Computed values

Within r²SCAN+U, MnTiP2O8 in P21/m is found to have a mean spins with what they induce (Mn) of 5 μB.

Within r²SCAN with HSE06 band edges, Eu on Ga's site in GaAl3As4 in P-43m (in the growth that favours it most) is found to have a formation energy with Fermi level in mid gap of 2.35 eV.

Within r²SCAN with HSE06 band edges, a H_i center in Bi2TeO6 in P21/c (reservoirs: phases into which the host would decompose) (remark: further charges may be stable) is found to have a formation energy with Fermi level at valence band top (charge +1) of -1.38 eV, a formation energy with Fermi level at valence band top (charge 0) of 2.27 eV and a formation energy with Fermi level at valence band top (charge -1) of 4.94 eV.

Within r2SCAN, Al5Cu4Ca2 in Fmmm is found to have an electrons per atom (filled shells, Cu 3d) of 9.7, a band centre from the Fermi level (filled shells, Cu 3d) of -3.60 eV, an electrons per atom (filled shells, Al 3p) of 2.7 and a band centre from the Fermi level (filled shells, Al 3p) of -3.10 eV.

Ag2ZnSnS4 in I-4 (at 2 GPa) was studied in r2SCAN, where its lowest optical phonon at the zone centre (negative if imaginary) equals 24.91 cm⁻¹.

Within r2SCAN, Y2Pt3CuAl4 in P-4m2 is found to have a resistivity times mean free path along worst axis of 25.6 ×10⁻¹⁶ Ω m².

Within r2SCAN, GaIr4Y2Ge3 in P-4m2 is found to have a computed band gap of 0.00 eV.

BaFrSbS4 in P21/m was studied in r²SCAN+rVV10, where its computed least direct gap equals 2.41 eV, its computed band gap with spin-orbit coupling equals 2.40 eV and its computed least direct gap with spin-orbit coupling equals 2.40 eV.

Mn5Cd3Cl16 in Cm was studied in r²SCAN+U, where its energy above hull equals 10 meV/atom and its density equals 3.36 g/cm³.

Within PBEsol, the (421) face of Al3MnTi4 in P4/mmm is found to have a work function of 3.94 eV.

Ru3In2Sn5 in I-43m (no spin) was studied in r2SCAN, where its density equals 9.01 g/cm³, its cohesive energy equals 4.10 eV/atom and its states at Fermi level equals 0.545 per eV per atom.

Within r2SCAN, a Li_Pd center (next to 6 Co and 6 Pd) in Pd3Co3Fe2 in P3m1 (16.7% Li-doped) is found to have a density of states within about 0.4 eV of the Fermi level of 0.675 states/eV per atom, a spin polarisation near the Fermi level of -56.86 %, a net spin moment of the cell of 24.31 μB and a largest spin moment on one atom of 3.040 μB.

Within HSE06 with spin–orbit coupling, mobile holes (h⁺) in Ba2BN2F in Pnma is found to have a highest power factor over relaxation time (with a coefficient of at least 100 microvolt per K, 300 K) of 8.7 ×10¹⁰ W/(m K² s).

Co2O7C2 in C2 was studied in r²SCAN+U, where its electrons per atom (filled shells, Co 3d) equals 6.8, its band centre from the valence band top (filled shells, Co 3d) equals -4.25 eV, its electrons per atom (filled shells, C 2p) equals 1.4, its band centre from the valence band top (filled shells, C 2p) equals -6.02 eV, its electrons per atom (filled shells, O 2p) equals 4.8 and its band centre from the valence band top (filled shells, O 2p) equals -3.25 eV.

Within r2SCAN, Pd6RhV2 in C2/m is found to have a largest spin moment within a sphere of 1.44 μB.

Al3GaPt4Sr2 in P-4m2 was studied in r2SCAN, where its states at Fermi level with spin-orbit coupling equals 0.44 per eV per atom.

Within PET-OMat-S (machine-learned potential), MgLi2GeTe4 in I-4 is found to have an energy of formation of -0.63 eV per atom.

Within r2SCAN, LiAlSnSiN4 in P21/c is found to have an energy of formation of -0.96 eV per atom.

Mobile holes (h⁺) in PtHfSi in Pnma was studied in HSE06 with spin–orbit coupling, where its Seebeck coefficient at 900 K (doping 1e+18 per cm³) equals -19 μV/K, its Seebeck coefficient at 900 K (doping 1e+19 per cm³) equals -17 μV/K, its Seebeck coefficient at 900 K (doping 1e+20 per cm³) equals -1 μV/K and its Seebeck coefficient at 900 K (doping 1e+21 per cm³) equals 71 μV/K.

Within r²SCAN+rVV10, NaSb2 in C2/m is found to have a nearest neighbours (Sb–Sb) of 2.86 Å and a nearest neighbours (Na–Sb) of 3.24 Å.

Within r2SCAN, Be2Nd2SiO7 in P-421m (remark: signs depend on the cell's orientation) is found to have an electrons' part of the Pockels coefficient (r41) of -0.18 pm/V and an electrons' part of the Pockels coefficient (r63) of -0.17 pm/V.

The (110) face of Tl2MgCl4 in C2/m (t_film = 10.8 Å) was studied in SCAN, where its surface ionization energy equals 6.48 eV.

Within PBEsol, Sn4Ir6Pd in P3m1 is found to have an energy of formation of 0.01 eV per atom.

Within r²SCAN with spin–orbit coupling, TlK2CsCl4 in P2/m is found to have a valence spin splitting of 0.00 meV, a valence spin splitting coefficient α of 0.00 eV Å, a conduction spin splitting of 0.00 meV and a conduction spin splitting coefficient α of 0.00 eV Å.

CoHf3Y3Te2 in P-62m was studied in r2SCAN, where its reflectance (450 nm) equals 39 %, its reflectance (550 nm) equals 45 %, its reflectance (633 nm) equals 44 % and its reflectance (650 nm) equals 42 %.

C15H11F3N2O2Pd in Cc was studied in r²SCAN+rVV10, where its electrons per atom (filled shells, N 2p) equals 3.6, its band centre from the valence band top (filled shells, N 2p) equals -5.22 eV, its electrons per atom (filled shells, H 1s) equals 0.7, its band centre from the valence band top (filled shells, H 1s) equals -6.06 eV, its electrons per atom (filled shells, Pd 4d) equals 8.7 and its band centre from the valence band top (filled shells, Pd 4d) equals -1.69 eV.

Within BEEF-vdW, AuAs in Cmcm is found to have a lowest optical phonon at the zone centre (negative if imaginary) of 52.64 cm⁻¹.

CdKRbO2 in I4mm was studied in PBEsol, where its bulk modulus equals 30 GPa.

Within r²SCAN with spin–orbit coupling, AuAgS in P21/m (remark: The undoped crystal's own electrons and holes change the coefficient by 10 μV/K or more up to 10¹⁸ per cm³ at 600 K and up to 10¹⁹ at 900 K, and the second set's often at heavier doping and lower temperature too. Those values, of which some even have their sign reversed, hang on the gap, and on giving electrons and holes the same relaxation time. r2SCAN usually makes a gap too narrow. HSE06 gives these bands a gap of 0.75 eV) is found to have a undoped Seebeck coefficient (third, 300 K) of 163 μV/K, a undoped Seebeck coefficient (third, 600 K) of 153 μV/K and a undoped Seebeck coefficient (third, 900 K) of 135 μV/K.

Within HISS, MnHfBa2O6 in Fm-3m (remark: not the ground state) is found to have a computed band gap of 3.89 eV.

Within r2SCAN, the (10-11) face of TaCa3O6 in R-3 (O-terminated, with Ca beneath) is found to have a work function of 5.26 eV.

Within r2SCAN, Pt2Sc2Ge3 in Cmcm is found to have a reflectance (450 nm) of 49 %, a reflectance (550 nm) of 48 %, a reflectance (633 nm) of 52 % and a reflectance (650 nm) of 52 %.